Simulation summary

crystal & symmetry & method & remark & magnetic moment per formula unit [μB] \\
\hline
CdCu$_{24}$Sr$_7$O$_{32}$ & Cmmm, orthorhombic & r2SCAN+U & - & 0.00 \\
MnCo$_2$AlC & P4/mmm & r²SCAN & - & 0.00 \\
RuNbSr$_2$O$_6$ & P4/mbm, tetragonal & r²SCAN & - & 1.17 \\
CsN3 & R-3m & r2SCAN+rVV10 & - & 0.00 \\
Sr2RuBiO6 & Fm-3m & LDA & not the ground state & 2.90 \\
eta2-AlCu & C2/m, monoclinic & PBEsol & - & 0.00 \\
Fe$_3$Ge & Pm$\bar{3}$n, cubic & HSE06 & - & 8.39 \\
YHF & R-3m & r2SCAN+rVV10 & - & 0.00 \\
LiGe$_3$SbTe$_5$ & R3m, rhombohedral & r²SCAN & - & 0.00 \\
Al$_2$Co$_2$S$_5$ & C2, monoclinic & r²SCAN & the magnetic order is undecided & 3.00 \\
Mn6ZnInC2 & P4/mmm & PBE & another spin order may be lower & 9.85 \\
CdCl2-type ferrous chloride & - & HSEsol & in its own antiferromagnetic order & 0.00 \\